First-principles data

Compound & Space group & Functional & Result \\
\hline
CsNaTe & P4/nmm & G₀W₀@r2SCAN (with r2SCAN's spin-orbit coupling added) & calculated minimum direct band gap (G0W0+SOC) 3.71 eV; calculated difference between the direct and fundamental band gaps (G0W0+SOC) 0.10 eV \\
tetragonal CaMo$_{2}$Al$_{4}$H & I4/mmm & r²SCAN & heat of formation -0.26 eV atom⁻¹ \\